DFT results

At the DFT (r2SCAN) level, ZrNbGa$_{6}$ (P4/mmm, #123) (partner: MgO(001), face: (1 1 2)) shows a work of adhesion to MgO(001) by r2SCAN of 0.40 J/m², a wetting ratio with MgO(001) by r2SCAN of 0.15 and an energy of the interface with MgO(001) by r2SCAN of 2.07 J/m².